DFT results

Q: What does r2SCAN give for Pt5Cu2Al (space group #55)?
A: The ε_2^inter(0.5 eV) is 112, the ε_2^inter(0.75 eV) is 89, the ε_2^inter(1 eV) is 68, the ε_2^inter(1.25 eV) is 45, the ε_2^inter(1.5 eV) is 32 and the ε_2^inter(2 eV) is 20.

Q: What does r2SCAN give for the (110) surface of Ta12NbO33 (space group C2) (ending in half a plane of O over 2 O and O)?
A: The work function is 7.34 eV.

Q: What does r2SCAN shifted to the HSE06 gap give for K2PuO4(O2) (space group #12)?
A: The calculated absorption onset relative to the band gap is 0.35 eV, the photon energy hν at the 10 per micron onset of direct absorption is 4.34 eV, the coefficient of direct absorption for 589 nm light is 0.00 per μm and the theoretical maximum power conversion efficiency of a 0.5 μm thick solar cell from direct absorption is 4.6 %.

Experiment gives GdAg2 (I4/mmm) a = 3.728, c = 9.296 Å (MoSi2 type, X-ray diffraction).
Q: What does AM05 give for GdAg2 (space group I4/mmm)?
A: The a-axis lattice constant is 3.696 angstrom and the c-axis length is 9.264 angstrom.

Task: estimate the r2SCAN+rVV10 result for Tl2CaPbBr6 (space group #14).
Answer: principal component of the electric field gradient at the thallium site -4.59 ×10²¹ V/m², thallium electric field gradient (EFG) asymmetry parameter 0.70, principal component of the electric field gradient at the calcium site 0.51 ×10²¹ V/m², calcium electric field gradient (EFG) asymmetry parameter 0.53, magnitude of the Ca quadrupole coupling constant 0.500 MHz and highest Ca NQR frequency 0.104 MHz

Q: What does r2SCAN give for YIr2Ga5 (space group #71)?
A: The ΔE_f is -0.58 eV/atom.

Task: estimate the r2SCAN result for TiNb3 (space group #225).
Answer: logarithmic volume derivative of the magnetic moment 4.93

Q: What does r2SCAN+rVV10 give for glassy aluminum phosphorus oxide (Al0.7P0.3O1.8) (remark: a learned potential made the glass)?
A: The ε_∞ is 2.56 and the static dielectric constant (electronic + ionic) is 6.45.

Q: What does r2SCAN+rVV10 give for CsGaS2-mC16 (space group #15)?
A: The nearest-neighbour Ga–S distance is 2.28 angstrom and the nearest-neighbour Cs–S distance is 3.62 angstrom.

Task: estimate the r2SCAN result for CsNa2SbSeS3 (space group #8).
Answer: ΔE_f -1.01 eV/atom

Task: estimate the r2SCAN+rVV10 result for AlS (space group C2/m).
Answer: energy above hull (E_hull) 97 meV/atom, cohesive energy per atom 4.36 eV/atom and density 2.14 g cm⁻³

Q: What does r2SCAN shifted to the HSE06 gap give for Ca5As3F (space group #140)?
A: The calculated absorption onset relative to the band gap is 0.16 eV, the photon energy hν at the 10 per micron onset of direct absorption is 2.21 eV, the coefficient of direct absorption for 589 nm light is 6.5 per μm and the theoretical maximum power conversion efficiency of a 0.5 μm thick solar cell from direct absorption is 27.6 %.

Task: estimate the r2SCAN result for TiNb4Al (space group #11).
Answer: per-atom electron population of the occupied Ti(3d) states 2.7, barycentre of the filled part of the Ti 3d band referenced to the Fermi energy -1.32 eV, per-atom electron population of the occupied Nb(4d) states 4.3, barycentre of the filled part of the Nb 4d band referenced to the Fermi energy -1.64 eV, per-atom electron population of the occupied Al(3p) states 2.3 and barycentre of the filled part of the Al 3p band referenced to the Fermi energy -2.53 eV

Q: What does r2SCAN give for KPu2O7 (space group #65)?
A: The abs(m_spin) on Pu (SOC) is 1.24 μ_B and the net spin magnetic moment including spin–orbit interaction is 2.69 μB per formula unit.

Task: estimate the MS0 result for Cl_Se (site 1 of 3) in SeS (space group #1) (1-in-12 replacement).
Answer: calculated energy separation between the highest filled and lowest empty states 0.931 eV

Q: What does r2SCAN give for Ba8Si (space group #139)?
A: The logarithmic volume derivative of the magnetic moment is 0.54 and the bulk modulus is 7.7 GPa.

Task: estimate the r2SCAN result for NaScPb2O6 (space group #146).
Answer: electron effective mass 0.41 m₀

Task: estimate the r2SCAN+rVV10 result for La4SiBi2 (space group I-42d).
Answer: calculated band-gap energy 0.00 eV

Task: estimate the r2SCAN result for Ti2Ni9Pt (space group #123).
Answer: wavelength of the dip in reflectivity 620 nm and R_min at the reflectivity dip 61 %

Q: What does LDA give for a freestanding sheet of MoReS4 (space group #12) (number of layers: 2)?
A: The work function is 5.99 eV.

Q: What does r2SCAN+rVV10 give for cubic CdSe (110) covered by cubic KCl (110), lattice match 3?
A: The work of interfacial separation is 0.587 J m-2, the minimum distance across the interface d_min is 2.67 angstrom and the interface dipole Δ is -1.69 eV.

Task: estimate the r2SCAN result for SrLaNi2 (space group Amm2).
Answer: average interband dielectric loss factor ε″ over the 800–2500 nm band 31

Q: What does r2SCAN+rVV10 give for WMo3Te6Se2 (space group #187)?
A: The compression modulus is 42 GPa.

Q: What does HSE06 give for HgZrHSCl (space group #156)?
A: The calculated smallest direct gap is 1.91 eV.